Simulation summary

PET-OMAD-S (machine-learned potential) run on AgInSn2 [C2/m, No. 12] (remark: doubtful) finished: volume of the unit cell = 190.6 Å³, number of atoms in the cell = 8
PET-OMat-S (machine-learned potential) run on Ta3Pd [Cmcm, No. 63] finished: volume of the unit cell (Z = 4) = 279.6 Å³
DFT (PBEsol) run on Sc2CSb [P63/mmc, No. 194] finished: volume of the unit cell = 139.8 Å³, number of atoms in the cell = 8
MACE-MPA-0 (machine-learned potential) run on NiMgZn5 [P4/mmm, No. 123] finished: volume of the unit cell = 111.7 Å³, number of formula units Z = 1